DFT results

compound, symmetry, system, measured, theory, result
FeAl12, Im-3, -, -, "PBEsol+DMFT at 600 K with a fixed double counting, paramagnetic", paramagnetic DMFT band gap 0.0 eV; DMFT quasiparticle mass enhancement m*/mb 1.11; γ per formula unit (DMFT) 11.2 mJ/(mol K²); largest DMFT instantaneous on-site magnetic moment (z component) 1.75 μ_B; maximum persistent local magnetic moment along one axis in the paramagnetic state (DMFT) 0.18 μ_B
MoRu, Cmmm, -, "Mo0.5Ru0.5 (alloy): band gap = 0 eV (a metal, no gap)", "PBEsol+DMFT at 600 K with a fixed double counting, paramagnetic", paramagnetic DMFT band gap 0.0 eV; DMFT quasiparticle mass enhancement m*/mb 1.12; γ per formula unit (DMFT) 2.7 mJ/(mol K²); DMFT instantaneous local magnetic moment 1.764 μ_B; DMFT local moment m_loc on long timescales 0.08 μ_B
Ag3MoSe4, P-43m, "double counting: fixed, kelvin: 600", -, "PBEsol+DMFT at 600 K with a fixed double counting, paramagnetic", paramagnetic DMFT band gap 0.0 eV; DMFT quasiparticle mass enhancement m*/mb 1.78; γ per formula unit (DMFT) 59.4 mJ/(mol K²); maximum persistent local magnetic moment along one axis in the paramagnetic state (DMFT) 1.00 μ_B; largest DMFT instantaneous on-site magnetic moment (z component) 1.95 μ_B
FeCoAl, P3m1, -, -, "r2SCAN+DMFT at 600 K with a fixed double counting, paramagnetic", paramagnetic DMFT band gap 0.0 eV; largest DMFT instantaneous on-site magnetic moment (z component) 2.67 μ_B; maximum persistent local magnetic moment along one axis in the paramagnetic state (DMFT) 2.40 μ_B
TiAuAl, P63/mmc, -, -, "r2SCAN+DMFT at 600 K with a fixed double counting, paramagnetic", paramagnetic DMFT band gap 0.0 eV; DMFT quasiparticle mass enhancement m*/mb 1.36; γ per formula unit (DMFT) 11.9 mJ/(mol K²); DMFT instantaneous local magnetic moment 1.674 μ_B; DMFT local moment m_loc on long timescales 0.40 μ_B
MnBe3, Pm-3m, "double counting: fixed, bands: pbesol, kelvin: 600", -, "PBEsol+DMFT at 600 K with a fixed double counting, paramagnetic", paramagnetic DMFT band gap 0.0 eV; DMFT quasiparticle mass enhancement m*/mb 2.54; γ per formula unit (DMFT) 34.9 mJ/(mol K²); maximum persistent local magnetic moment along one axis in the paramagnetic state (DMFT) 0.89 μ_B; largest DMFT instantaneous on-site magnetic moment (z component) 1.92 μ_B
NbFeSi, Pnma, "double counting: fixed, bands: pbesol, kelvin: 600", -, "PBEsol+DMFT at 600 K with a fixed double counting, paramagnetic", paramagnetic DMFT band gap 0.0 eV; DMFT quasiparticle mass enhancement m*/mb 1.30; γ per formula unit (DMFT) 8.2 mJ/(mol K²); maximum persistent local magnetic moment along one axis in the paramagnetic state (DMFT) 0.30 μ_B; largest DMFT instantaneous on-site magnetic moment (z component) 1.73 μ_B
Mn2MoGe, Fm-3m, "double counting: fixed, bands: pbesol, kelvin: 600", -, "PBEsol+DMFT at 600 K with a fixed double counting, paramagnetic", paramagnetic DMFT band gap 0.0 eV; DMFT quasiparticle mass enhancement m*/mb 1.32; γ per formula unit (DMFT) 5.8 mJ/(mol K²); maximum persistent local magnetic moment along one axis in the paramagnetic state (DMFT) 0.19 μ_B; largest DMFT instantaneous on-site magnetic moment (z component) 1.89 μ_B
Fe2Ge, P-3m1, "double counting: fixed, bands: r2scan, kelvin: 600", -, "r2SCAN+DMFT at 600 K with a fixed double counting, paramagnetic", paramagnetic DMFT band gap 0.0 eV; maximum persistent local magnetic moment along one axis in the paramagnetic state (DMFT) 2.36 μ_B; largest DMFT instantaneous on-site magnetic moment (z component) 2.63 μ_B
Fe3Ni, Cmmm, -, -, "r2SCAN+DMFT at 600 K with a fixed double counting, paramagnetic", paramagnetic DMFT band gap 0.0 eV; largest DMFT instantaneous on-site magnetic moment (z component) 2.41 μ_B; DMFT local moment m_loc on long timescales 1.91 μ_B
HfCrAs, P-62m, "double counting: fixed, bands: pbesol, kelvin: 600", -, "PBEsol+DMFT at 600 K with a fixed double counting, paramagnetic", paramagnetic DMFT band gap 0.0 eV; DMFT quasiparticle mass enhancement m*/mb 2.86; γ per formula unit (DMFT) 21.0 mJ/(mol K²); DMFT local moment m_loc on long timescales 1.67 μ_B; DMFT instantaneous local magnetic moment 2.58 μ_B
MnAl3, P4_2/mnm, "double counting: fixed, bands: r2scan, kelvin: 600", "MnAl3 (phase not stated): band gap = 0 eV (metallic, no gap)", "r2SCAN+DMFT at 600 K with a fixed double counting, paramagnetic", paramagnetic DMFT band gap 0.0 eV; maximum persistent local magnetic moment along one axis in the paramagnetic state (DMFT) 0.80 μ_B; largest DMFT instantaneous on-site magnetic moment (z component) 1.96 μ_B
MoFeGe, Pnma, "double counting: fixed, bands: r2scan, kelvin: 600", -, "r2SCAN+DMFT at 600 K with a fixed double counting, paramagnetic", paramagnetic DMFT band gap 0.0 eV; maximum persistent local magnetic moment along one axis in the paramagnetic state (DMFT) 1.40 μ_B; largest DMFT instantaneous on-site magnetic moment (z component) 2.14 μ_B
Heusler Fe2VSi, -, "double counting: fixed, bands: r2scan, kelvin: 600", -, "r2SCAN+DMFT at 600 K with a fixed double counting, paramagnetic", paramagnetic DMFT band gap 0.0 eV
FeV2S4, C2/m, -, -, "PBEsol+DMFT at 600 K with a fixed double counting, paramagnetic", paramagnetic DMFT band gap 0.0 eV; largest DMFT instantaneous on-site magnetic moment (z component) 3.04 μ_B; maximum persistent local magnetic moment along one axis in the paramagnetic state (DMFT) 2.90 μ_B
Sc2Mn3Si, P63/mmc, "double counting: fixed, bands: r2scan, kelvin: 600", -, "r2SCAN+DMFT at 600 K with a fixed double counting, paramagnetic", paramagnetic DMFT band gap 0.0 eV; maximum persistent local magnetic moment along one axis in the paramagnetic state (DMFT) 1.09 μ_B; largest DMFT instantaneous on-site magnetic moment (z component) 2.35 μ_B